{"compound": "triclinic indium vanadate", "space_group": "No. 2", "method": "DFT-HSE06", "unit cell volume (36 atoms) [Å³]": 528.5}
{"compound": "hexagonal rubidium yttrium telluride (RbYTe₂)", "space_group": "No. 194", "method": "DFT-r2SCAN", "unit cell volume [Å³]": 300.8, "number of atoms in the cell": 8}
{"compound": "double perovskite GaAgCs₂Br₆", "method": "DFT-PBE", "unit cell volume [Å³]": 1324, "number of formula units Z": 4}
{"compound": "cubic calcium palladium germanide (Ca₅Pd₆Ge₆)", "space_group": "No. 229", "method": "DFT-r2SCAN", "unit cell volume [Å³]": 675.9, "number of formula units Z": 2}
{"compound": "monoclinic ordered Sn₀.₂₅Ge₀.₂₅Si₀.₅O₂", "space_group": "No. 12", "method": "DFT-r2SCAN", "unit cell volume (24 atoms) [Å³]": 220.0}
{"compound": "tetragonal strontium copper zinc germanide (SrCuZnGe₂)", "space_group": "No. 119", "method": "DFT-PBEsol", "unit cell volume (10 atoms) [Å³]": 186.0, "volume per atom [Å³]": 18.60}
{"compound": "rhombohedral cesium potassium lithium phosphide (CsKLiP)", "space_group": "No. 160", "method": "DFT-HSE06", "remark": "doubtful: two programs disagree under PBEsol", "unit cell volume (hexagonal axes) [Å³]": 455.6, "number of atoms in the cell": 12}
{"compound": "orthorhombic Nb₃Rh₂Cu₂Al intermetallic", "space_group": "No. 25", "method": "DFT-r2SCAN", "unit cell volume [Å³]": 120.6, "number of formula units Z": 1}
{"compound": "NiS2", "space_group": "R-3m", "method": "DFT-r2SCAN", "unit cell volume (hexagonal axes, 9 atoms) [Å³]": 148.3, "volume per atom [Å³]": 16.48}
{"compound": "hexagonal SrLaIn intermetallic", "space_group": "No. 194", "method": "DFT-PBEsol", "unit cell volume (6 atoms) [Å³]": 197.7}
{"compound": "rhombohedral IrCuAl₄ intermetallic", "space_group": "No. 166", "method": "DFT-HSE06", "unit cell volume (hexagonal axes) [Å³]": 296.6, "number of atoms in the cell": 18}
{"compound": "trigonal PtLaSbO₆", "space_group": "No. 163", "method": "DFT-HSE06", "unit cell volume [Å³]": 249.2, "number of formula units Z": 2}